Calculated properties

r2SCAN gives lithium copper tungsten oxide (LiCu3W4O16) (P1, No. 1) a total magnetic moment of 0.00 μB/formula unit.
r2SCAN predicts that AsHfTe (Immm, No. 71) has a net moment of 0.00 μB/formula unit.